When MgMnFeO4 (magnesium manganese iron oxide) [P4122] is calculated with r2SCAN+U, the ΔE_hull is 37 meV atom⁻¹ and the volumetric mass density is 4.36 g cm⁻³.
When K2TbDyTe4 [P2/m] is calculated with r2SCAN+rVV10 (remark: 4f levels left out), the ΔE_hull is 0.0 meV atom⁻¹, the volumetric mass density is 5.41 g cm⁻³ and the ΔH_f (incl. SOC) is -1.645 eV/atom.
When SrAuTeO6 [C2] is calculated with r2SCAN, the ΔE_hull is 78 meV atom⁻¹, the cohesive energy is 4.00 eV/atom, the volumetric mass density is 6.38 g cm⁻³ and the ΔH_f (incl. SOC) is -1.281 eV/atom.
We ran r2SCAN+U+rVV10 on Rb2MnSnCl6 [Fm-3m] and found that its ΔE_hull is 41 meV atom⁻¹, its volumetric mass density is 3.17 g cm⁻³ and its ΔH_f (incl. SOC) is -1.735 eV/atom.
We ran r2SCAN+rVV10 on SrCaBr4 (strontium calcium bromide) [P2/m] and found that its ΔE_hull is 39 meV atom⁻¹, its cohesive energy is 4.00 eV/atom and its volumetric mass density is 3.60 g cm⁻³.
When MnSb4S7 [C2/m] is calculated with r2SCAN+rVV10, the ΔE_hull is 21 meV atom⁻¹, the cohesive energy is 3.44 eV/atom, the volumetric mass density is 4.49 g cm⁻³ and the ΔH_f (incl. SOC) is -0.420 eV/atom.
We ran r2SCAN on intermetallic Zr2Ni2InBi [I-42d] and found that its ΔE_hull is 0.0 meV atom⁻¹, its cohesive energy is 4.79 eV/atom, its volumetric mass density is 8.79 g cm⁻³ and its ΔH_f (incl. SOC) is -0.541 eV/atom.
We ran r2SCAN+U on Tl2CdFeF6 (thallium cadmium iron fluoride) [Immm] and found that its ΔE_hull is 0.0 meV atom⁻¹, its volumetric mass density is 7.26 g cm⁻³ and its ΔH_f (incl. SOC) is -2.254 eV/atom.